Computed values

1. Ca3NF3 (space group P21/m, No. 11): HSE06 softest optical mode frequency at q = 0 (negative if unstable) 71.23 cm-1
2. CS2 (space group P42/mnm, No. 136), 2 GPa: r2SCAN+rVV10 softest optical mode frequency at q = 0 (negative if unstable) 81.54 cm-1
3. Mg2Zn2S3Te (space group Cmmm, No. 65), keeping the Mg2Cd2S3Te lattice: HSE06 softest optical mode frequency at q = 0 (negative if unstable) -141.7 cm-1
4. Ca2HfSnO6 (space group C2/m), on the lattice of Sr2HfSnO6: PBEsol softest optical mode frequency at q = 0 (negative if unstable) 52.01 cm-1, average high-frequency dielectric constant 4.380, mean long-wavelength refractive index 2.093
5. MgHgO2 (space group R-3m): MACE-MPA-0 (machine-learned potential) softest optical mode frequency at q = 0 (negative if unstable) 133.2 cm-1
6. C5H5BrClN (space group Pca21, No. 29), 1 GPa: rVV10 softest optical mode frequency at q = 0 (negative if unstable) 16.93 cm-1
7. ZrTiAl6 (space group P4/mmm, No. 123): PBEsol softest optical mode frequency at q = 0 (negative if unstable) 157.9 cm-1, phonon-limited in-plane resistivity ρab at 300 K 10.85 uOhm cm, ρc (phonon-limited, 300 K) 11.26 uOhm cm, e-ph coupling constant 0.359, mean free path of electrons at 300 K 9.409 nm
8. orthorhombic Cu2GeSe3 (space group Imm2), -1% biaxial strain in the (001) plane: r²SCAN softest optical mode frequency at q = 0 (negative if unstable) 52.59 cm-1
9. CsAg2ScP2O8 (space group P-3m1, No. 164), keeping the CsK2ScP2O8 lattice: PBEsol softest optical mode frequency at q = 0 (negative if unstable) -167.9 cm-1
10. HfNiZn2 (space group F-43m): LDA softest optical mode frequency at q = 0 (negative if unstable) 146.7 cm-1
11. GeHfO4 (space group Cmmm, No. 65): r²SCAN softest optical mode frequency at q = 0 (negative if unstable) 138.2 cm-1
12. SrCu2SiS3Se (space group P1, No. 1): HSE06 softest optical mode frequency at q = 0 (negative if unstable) 47.80 cm-1
13. A15 V3Si, [111] axis strained uniaxially by +0.8%: HSE06 softest optical mode frequency at q = 0 (negative if unstable) -355.9 cm-1
14. chalcopyrite CdGeAs2 (space group I-42d), +3.6% shear strain between [001] and [110]: SOGGA softest optical mode frequency at q = 0 (negative if unstable) 38.17 cm-1
15. W2IrNi (space group Pmm2), +3% uniaxial strain along [100]: r²SCAN softest optical mode frequency at q = 0 (negative if unstable) 91.11 cm-1
16. InAlSb2 (space group R3m), +1.6% uniaxial strain along [11-20]: r²SCAN softest optical mode frequency at q = 0 (negative if unstable) 30.85 cm-1
17. WB2 (space group R-3m, No. 166): PET-OMat-S (machine-learned potential) softest optical mode frequency at q = 0 (negative if unstable) 126.7 cm-1
18. LiSmSe2 (space group R-3m): PET-OMat-S (machine-learned potential) softest optical mode frequency at q = 0 (negative if unstable) 105.8 cm-1
19. HfTi2V6Mn3 (space group Immm): r²SCAN softest optical mode frequency at q = 0 (negative if unstable) 131.7 cm-1
20. CuAg2C3N3S3 (space group Cm, No. 8), +3.6% (001) biaxial strain: PBEsol softest optical mode frequency at q = 0 (negative if unstable) 38.40 cm-1, average high-frequency dielectric constant 4.017, mean long-wavelength refractive index 2.004
21. Hf2Ru (space group P4/mmm, No. 123), keeping the Ta2Ru lattice: GAM softest optical mode frequency at q = 0 (negative if unstable) 82.81 cm-1
22. YZn2Al3 (space group P6/mmm, No. 191): PBEsol softest optical mode frequency at q = 0 (negative if unstable) 100.6 cm-1
23. L12 CrPd3 (space group Pm-3m, No. 221): r²SCAN (remark: not the ground state) softest optical mode frequency at q = 0 (negative if unstable) 140.5 cm-1
24. Mo2Ag2Cu (space group I4mm, No. 107): r²SCAN softest optical mode frequency at q = 0 (negative if unstable) 78.09 cm-1